Calculated properties

crystal & symmetry & method & result \\
\hline
PrCo2B2 & I4/mmm & PET-OMat-S (machine-learned potential) & unit cell volume (10 atoms) 129.7 Å³ \\
hexagonal NbSb (niobium antimonide) & P6₃/mmc & r2SCAN meta-GGA & unit cell volume (4 atoms) 84.68 Å³ \\
orthorhombic NaGaSSe & I2₁2₁2₁ & DFT-LDA & unit cell volume (16 atoms) 374.1 Å³ \\
orthorhombic V₃CN₂ & Immm & BEEF-vdW & unit cell volume 106.7 Å³; number of atoms in the cell 12 \\
monoclinic intermetallic Sr₂CaMg₂ & P2₁/m & r2SCAN meta-GGA & unit cell volume 395.9 Å³; number of atoms in the cell 10 \\
In4C2Sn & R3m & rev-vdW-DF2 & unit cell volume (hexagonal axes) 457.0 Å³; number of formula units Z 3 \\
rock-salt NaCl & Fm3̄m & MACE-MPA-0 (a learned potential that was trained on PBE), at its own relaxed structure and not DFT's & unit cell volume (Z = 4) 186.5 Å³; volume per atom 23.31 Å³ \\
chalcopyrite BeSiSb2 & I-42d & HSE06+D3 & unit cell volume 371.8 Å³; number of atoms in the cell 16 \\
Ba2Cu3 & R-3m & r2SCAN+SOC & unit cell volume (hexagonal axes, Z = 3) 430.2 Å³ \\
rhombohedral Cu₃HfTa₃O₁₂ (copper hafnium tantalum oxide) & R3̄ & r2SCAN meta-GGA & unit cell volume (hexagonal axes) 656.6 Å³; number of atoms in the cell 57 \\
cubic intermetallic RuSn & Pm3̄m & PET-OMAD-S (machine-learned potential) & unit cell volume 32.54 Å³; number of formula units Z 1; volume per atom 16.27 Å³ \\
rhombohedral In₄BAs₄Sb & R3m & r2SCAN meta-GGA & unit cell volume (hexagonal axes) 807.6 Å³; number of atoms in the cell 30 \\